Calculated properties

1. AlAs1−xPx (x = 0.8125)/GaAs1−xPx (x = 0.5625), coherently strained to (001)-oriented GaP: HSE06 with spin–orbit coupling conduction band offset Ec(second layer) − Ec(first layer) 0.602 eV, valence band offset Ev(first layer) − Ev(second layer) -0.779 eV, computed energy gap of the first layer 2.029 eV, computed energy gap of the second layer 1.851 eV
2. Si0.5Ge0.5/Si0.9375Sn0.0625 on Si(001): HSE06 with spin–orbit coupling conduction band offset Ec(second layer) − Ec(first layer) -0.202 eV, valence band offset Ev(first layer) − Ev(second layer) 0.267 eV, computed energy gap of the first layer 0.781 eV, computed energy gap of the second layer 0.846 eV
3. InxGa1−xAs (x = 0.3125)/InxAl1−xP (x = 0.6875), coherently strained to (001)-oriented In0.25Ga0.75As: HSE06 with spin–orbit coupling conduction band offset Ec(second layer) − Ec(first layer) 0.643 eV, valence band offset Ev(first layer) − Ev(second layer) 0.637 eV, computed energy gap of the first layer 0.809 eV, computed energy gap of the second layer 2.09 eV
4. AlAs/GaAs on Al0.3125Ga0.6875As(001): HSE06 with spin–orbit coupling conduction band offset Ec(second layer) − Ec(first layer) -0.0935 eV, valence band offset Ev(first layer) − Ev(second layer) -0.593 eV, computed energy gap of the first layer 1.98 eV, computed energy gap of the second layer 1.29 eV [measured: the interface of GaAs with AlAs: conduction band offset = 0.29 eV (AlAs's edge is the higher, 300 K), valence band offset = 0.44 eV (in size, photoemission)]